First-principles data

## CsHgLiTe₂ [I4̄m2]
r2SCAN+rVV10 results
E_hull: 0.0 meV per atom
cohesive energy of the solid: 2.55 eV per atom
density: 5.97 g/cm^3
heat of formation with spin-orbit effects included: -0.928 eV per atom

## CuLuSSe₂Sr [Cmc2₁]
HSE06 results
volume per atom: 23.3 Å³/atom

## La3MgCo8 [P3m1]
r2SCAN results
average Bader volume per La atom: 20.1 Å³
average Bader volume per Mg atom: 6.3 Å³
average Bader volume per Co atom: 16.2 Å³

## Ge₃LaTi(112̄0) [P6₃/mmc]
r2SCAN results
surface energy γ: 1.23 J m-2

## CmCu₂P₂ [P3̄m1]
r2SCAN results
bare conduction-electron plasma energy E_p: 4.61 eV
lowest-energy plasmon: 17.78 eV
solar absorptance at zero transmittance: 54 %
daylight transmission at 10 nm thickness: 37 %
spectral width of the hyperbolic regime: 0.00 eV
avg. Im ε_inter for λ from 800 to 2500 nm: 7.4

## Mg₄N₁₂P₆S [I4̄3m], N interstitial, defect formation energy minimized over growth conditions
r2SCAN with HSE06 band edges results
formation energy for E_F in the middle of the band gap: 4.45 eV

## Au₂PdTi(100) [Pmmn], 9.4 Å thick layer
PBEsol+DMFT results
maximum long-time d-shell magnetic moment in the paramagnetic phase: 0.546 Bohr magnetons
max. instantaneous d moment: 1.712 Bohr magnetons
quasiparticle mass renormalization: 1.349

## alpha-quartz O₂Si [P3₂21], F atom occupying an O lattice site next to a vacancy on the Si sublattice
r2SCAN results
remark: v_Si(-3) may not be converged
binding energy E_b (> 0 is attractive) for (F_{O}-V_{Si}) (q = -2) from F_{O} (q = +1) + V_{Si} (q = -3): 5.82 eV